Computed values

crystal & space group & functional & result \\
\hline
C8H12N2S2Zn2 & Cmc21, No. 36 & r2SCAN+rVV10 & conduction-band effective mass along c 3.0 mₑ; electron effective mass m_e* along the b direction 4.1 mₑ \\
NpHICl & R3m, No. 160 & r2SCAN+rVV10 & electron effective mass in the ab plane 14 mₑ; conduction-band effective mass along c 31 mₑ \\
Ag2CoAlF7 & P-1, No. 2 & r2SCAN+U & electron effective mass along a direction 36° from [100] 0.55 mₑ; electron effective mass at 42° from the b axis 0.59 mₑ; effective electron mass at 31° to the b* axis 0.59 mₑ \\
Eu(BH4)2 & Pbcn & r²SCAN & conduction-band effective mass along c 0.63 mₑ; electron effective mass m_e* along the b direction 1.1 mₑ; electron effective mass along a 2.2 mₑ \\
Na4CaP6O18 & C2/c, No. 15 & r²SCAN & effective mass of electrons at an angle of 2° to [101] 0.50 mₑ; electron effective mass m_e* along the b direction 0.51 mₑ; effective mass of electrons at an angle of 2° to [10−1] 0.58 mₑ \\
Pu2(CN2)3 & C2/m, No. 12 & r²SCAN & conduction-band effective mass along c 1.5 mₑ; electron effective mass m_e* along the b direction 15 mₑ \\
KY2CuS4 & Cmcm & r²SCAN & electron effective mass along a 0.33 mₑ; electron effective mass m_e* along the b direction 0.99 mₑ; conduction-band effective mass along c 2.8 mₑ \\
BaSrAg2Sb2 & P-3m1, No. 164 & r2SCAN+rVV10 & electron effective mass in the ab plane 0.23 mₑ; conduction-band effective mass along c 1.7 mₑ \\
AcS2 & P21/c, No. 14 & r2SCAN+rVV10 & effective mass of electrons at an angle of 3° to the crystallographic c axis 0.34 mₑ; electron effective mass m_e* along the b direction 0.36 mₑ; effective mass of electrons at an angle of 3° to the normal of the (100) plane 0.58 mₑ \\
Na2Ce2TiSiO6(CO3)2 & P-1, No. 2 & r2SCAN+U & electron effective mass along a direction 3° from [100] 4.0 mₑ; effective electron mass at 9° to the b* axis 11 mₑ \\
K3NaSe2 & Ibam & r2SCAN+rVV10 & electron effective mass along a 0.29 mₑ; electron effective mass m_e* along the b direction 0.30 mₑ; conduction-band effective mass along c 0.31 mₑ \\
Rb2In2As2O7 & P-3m1 & r²SCAN & electron effective mass in the ab plane 0.95 mₑ; conduction-band effective mass along c 0.99 mₑ \\
C18H20N2O6S2 & C2 & r2SCAN+rVV10 & conduction-band effective mass along c 2.7 mₑ; effective electron mass along a* 37 mₑ \\
Ni(NO3)2 & Pmn21 & r2SCAN+U & conduction-band effective mass along c 9.3 mₑ; electron effective mass m_e* along the b direction 22 mₑ; electron effective mass along a 32 mₑ \\
Cu3Mo4O12 & R-3, No. 148 & r2SCAN+U & electron effective mass in the ab plane 0.66 mₑ; conduction-band effective mass along c 0.41 mₑ \\
Fe(N2H5)2(SO4)2 & P-1, No. 2 & r2SCAN+U+rVV10 & effective mass of electrons at an angle of 2° to [101] 42 mₑ \\
LuCrOS2 & C2/m & r²SCAN & electron effective mass at 10° from c* 1.0 mₑ; electron effective mass m_e* along the b direction 1.4 mₑ; electron effective mass along a direction 10° from [100] 2.4 mₑ \\
C8H10F3N3O4 & P1, No. 1 & r2SCAN+rVV10 & effective mass of electrons at an angle of 3° to [1−10] 12 mₑ; effective mass of electrons at an angle of 28° to the normal of the (100) plane 17 mₑ \\
Sr2ZnCoO2S2 & P3m1 & r²SCAN & electron effective mass in the ab plane 4.4 mₑ \\
BaSr2ZrO5 & Immm, No. 71 & r²SCAN & conduction-band effective mass along c 0.55 mₑ; electron effective mass m_e* along the b direction 1.3 mₑ; electron effective mass along a 3.8 mₑ \\
Cd3PI2Br & Pm, No. 6 & r2SCAN+rVV10 & electron effective mass m_e* along the b direction 0.21 mₑ; effective mass of electrons at an angle of 15° to the normal of the (100) plane 0.22 mₑ; effective mass of electrons at an angle of 15° to the crystallographic c axis 0.25 mₑ \\
RbGaPo2 & I4/mcm, No. 140 & r2SCAN+rVV10 & electron effective mass in the ab plane 0.27 mₑ; conduction-band effective mass along c 0.26 mₑ \\
TlCdZrF7 & Cmcm & r²SCAN & conduction-band effective mass along c 0.79 mₑ; electron effective mass along a 1.2 mₑ; electron effective mass m_e* along the b direction 1.2 mₑ \\
LiPbGaF6 & P312, No. 149 & r²SCAN & electron effective mass in the ab plane 0.84 mₑ; conduction-band effective mass along c 0.75 mₑ \\